{"formula": "Ge1 N2 Zn1", "sg": "P3m1, No. 156", "xc": "PET-MAD-S 1.6 (machine-learned potential)", "unit cell volume (4 atoms) [Å³]": 46.12}
{"formula": "Al2 Bi1 La1 O6", "sg": "I-42m, No. 121", "xc": "DFT (PBEsol)", "unit-cell volume (20 atoms) [Å³]": 214.7}
{"formula": "P1 Ta1", "sg": "Fm-3m, No. 225", "xc": "r2SCAN meta-GGA", "unit cell volume (8 atoms) [Å³]": 128.3, "volume per atom [Å³]": 16.04}
{"formula": "YInO2S", "sg": "P4mm", "xc": "DFT (PBEsol)", "conventional cell volume (Z = 1) [Å³]": 87.17, "volume per atom [Å³]": 17.43}
{"formula": "wurtzite InSb", "sg": "P63mc, No. 186", "xc": "MS2", "volume of the conventional unit cell [Å³]": 138.2, "number of atoms in the cell": 4}
{"formula": "diaspore (AlHO2)", "xc": "DFT (PBE)", "volume of the unit cell [Å³]": 121.0, "number of formula units Z": 4}
{"formula": "La1 Mg1 Os1 Y1", "sg": "F-43m, No. 216", "xc": "r2SCAN meta-GGA", "volume of the unit cell (16 atoms) [Å³]": 381.1, "volume per atom [Å³]": 23.82}
{"formula": "ZrSe2", "sg": "Pnma", "xc": "DFT (PBEsol)", "unit cell volume (Z = 4) [Å³]": 241.2}
{"formula": "Co1 Nb1 Ni1 Rh1", "sg": "Pmmm, No. 47", "xc": "r2SCAN meta-GGA", "unit cell volume [Å³]": 51.60, "number of formula units Z": 1}
{"formula": "Bi2 Cl9 Cs1 Tl2", "sg": "P-3m1, No. 164", "xc": "r2SCAN+rVV10", "volume of the conventional unit cell [Å³]": 442.8, "number of atoms in the cell": 14}
{"formula": "Cd7 S8 Zn1", "sg": "P3m1, No. 156", "xc": "DFT (PBEsol)", "unit cell volume [Å³]": 384.1, "number of formula units Z": 1}
{"formula": "Pt3 Ta1", "sg": "Fmmm, No. 69", "xc": "r2SCAN meta-GGA", "unit-cell volume [Å³]": 249.4, "number of atoms in the cell": 16}
{"formula": "Be1 Mg1 P4 Si2", "sg": "I-4, No. 82", "xc": "DFT (PBEsol)", "cell volume (16 atoms) [Å³]": 297.4}
{"formula": "Rh1 Ru1 Tc6", "sg": "P3m1, No. 156", "xc": "r2SCAN meta-GGA", "volume of the conventional unit cell (Z = 1) [Å³]": 112.2}
{"formula": "zinc-blende SiGe", "xc": "DFT (PBEsol)", "unit cell volume [Å³]": 170.0, "number of formula units Z": 4, "volume per atom [Å³]": 21.25}
{"formula": "Co2 Ni9 Pt1", "sg": "P4/mmm, No. 123", "xc": "MACE-MPA-0 (machine-learned potential)", "cell volume [Å³]": 136.8, "number of formula units Z": 1}
{"formula": "Ba1 Na5 P4 Ta1", "sg": "Cc, No. 9", "xc": "r2SCAN+rVV10", "volume of the unit cell [Å³]": 1133, "number of formula units Z": 4}
{"formula": "Hg1 Mg2 Se5 Zn2", "sg": "R3m, No. 160", "xc": "DFT (PBEsol)", "unit cell volume (hexagonal axes) [Å³]": 753.4, "number of atoms in the cell": 30}
{"formula": "rock-salt VO", "sg": "Fm-3m", "xc": "r2SCAN meta-GGA", "unit cell volume [Å³]": 72.54, "number of atoms in the cell": 8}
{"formula": "Fe2 Mn4 Zn1", "sg": "I4/mmm, No. 139", "xc": "r2SCAN meta-GGA", "cell volume (14 atoms) [Å³]": 187.0, "volume per atom [Å³]": 13.36}
{"formula": "Ga1 In1 O3", "sg": "Cm, No. 8", "xc": "MACE-MPA-0 (machine-learned potential)", "cell volume (20 atoms) [Å³]": 254.1}
{"formula": "Ta1 V5", "sg": "P-62m, No. 189", "xc": "r2SCAN meta-GGA", "cell volume V [Å³]": 86.93, "number of atoms in the cell": 6}
{"formula": "In1 Sc1 Te3", "sg": "Fddd, No. 70", "xc": "r2SCAN meta-GGA", "cell volume [Å³]": 2589, "number of formula units Z": 16}
{"formula": "Ca1 Mg5 S6", "sg": "C2/m, No. 12", "xc": "r2SCAN meta-GGA", "conventional cell volume (24 atoms) [Å³]": 444.7}
{"formula": "Br1 Cl5 K2 Mn1", "sg": "I4mm, No. 107", "xc": "r2SCAN+rVV10", "volume of the unit cell (Z = 2) [Å³]": 452.3}
{"formula": "zinc-blende ZnS", "sg": "F-43m, No. 216", "xc": "DFT (PBEsol)", "unit-cell volume (Z = 4) [Å³]": 153.2, "volume per atom [Å³]": 19.15}
{"formula": "Al1 Cu2 S4 Tl1", "sg": "I-42m, No. 121", "xc": "PET-OMat-S (machine-learned potential)", "unit cell volume (Z = 2) [Å³]": 330.6}
{"formula": "O4 Pb3", "sg": "P42/mbc, No. 135", "xc": "rev-vdW-DF2", "unit cell volume [Å³]": 532.8, "number of formula units Z": 4, "volume per atom [Å³]": 19.03}
{"formula": "O9 Pb3 Sn1 Ti2", "sg": "P4mm, No. 99", "xc": "DFT (PBEsol)", "volume of the conventional unit cell (15 atoms) [Å³]": 194.8, "volume per atom [Å³]": 12.99}
{"formula": "As1 Au2 P1 Sr4", "sg": "P2/m, No. 10", "xc": "HSE06 hybrid DFT", "cell volume V [Å³]": 262.2, "number of atoms in the cell": 8, "volume per atom [Å³]": 32.77}
{"formula": "Al2 Mn1 Os3", "sg": "P-3m1, No. 164", "xc": "r2SCAN meta-GGA", "cell volume V [Å³]": 80.04, "number of atoms in the cell": 6, "volume per atom [Å³]": 13.34}
{"formula": "Be1 Ir2 La1 Si1", "sg": "P4/nmm, No. 129", "xc": "DFT (PBE)", "cell volume V [Å³]": 169.1, "number of formula units Z": 2, "volume per atom [Å³]": 16.91}